Formula, Symmetry, System, Functional, Remark, Result
CuGa3P2Se2, P-4m2, electrons, HSE06 + SOC, -, thermoelectric power (TEP) at 600 K with doping of 1e+18 per cubic centimetre -439 μV/K; thermoelectric power (TEP) at 600 K with doping of 1e+19 per cubic centimetre -260 μV/K; thermoelectric power (TEP) at 600 K with doping of 1e+20 per cubic centimetre -128 μV/K
Hf3Pd4, R-3, -, DFT-r2SCAN, -, ΔE_f -0.73 eV/atom
Y2Zr3Si4, "P2_1/c, #14", -, DFT-r2SCAN, -, bulk modulus B_0 115 GPa
HfZrTiNi3PdAs4, "Pm, #6", -, DFT-HSE06, -, calculated E_g 0.00 eV
Ba2Rh2Sn, C2/c, -, DFT-r2SCAN, -, shear modulus of elasticity 19 GPa; Young's modulus E 52 GPa
NpSi, "P2_1/m, #11", +1.5% isotropic strain within the (100) plane, PBEsol+SOC, -, net spin moment 0.00 Bohr magnetons per atom
Na5C4S2, Immm, -, DFT-r2SCAN, -, cell volume per atom 17.4 Å³/atom
GaRhMoO6, "P4_2nm, #102", -, DFT-r2SCAN, -, mean atoms-in-molecules (AIM) basin volume for Ga 6.8 Å³; mean atoms-in-molecules (AIM) basin volume for Rh 11.5 Å³; mean atoms-in-molecules (AIM) basin volume for Mo 8.6 Å³; mean atoms-in-molecules (AIM) basin volume for O 11.3 Å³
SiBiP, P3m1, -, r²SCAN+rVV10, has imaginary modes; without LO-TO splitting, maximum zone-center phonon frequency (no LO-TO splitting) 488 cm⁻¹
Mg5ZnO6, "P2/m, #10", -, DFT-r2SCAN, -, cell volume per atom 9.3 Å³/atom
Nd2Co2SiC, "Immm, #71", -, DFT-r2SCAN, -, ε_2^inter(3 eV) 8.1; ε_2^inter(5 eV) 9.5
Al2GaAs3, R3, on the lattice of Al2GaP3, DFT-r2SCAN, -, lowest zone-center optical phonon frequency (negative if imaginary) 56.10 cm⁻¹; average electronic part of the relative permittivity 8.669; static refractive index n(0) averaged over directions 2.944; extraordinary minus ordinary refractive index 0.058